DFT results

With DFT (r2SCAN), we obtain for orthorhombic AuTi5 in Cmmm a volume of the unit cell of 205.4 Å³, a number of formula units Z of 2 and a volume per atom of 17.12 Å³. With EAM (force field), we obtain for monoclinic Ni2Pd2PtCoFe6 in Cm a unit-cell volume of 293.7 Å³ and a number of formula units Z of 2. With DFT (LDA), we obtain for Y2InGaS6 in P-6m2 a conventional cell volume of 226.9 Å³ and a number of formula units Z of 1. Calculations on Be2C in Fm-3m with PBE+D3 yield a unit cell volume (12 atoms) of 78.12 Å³.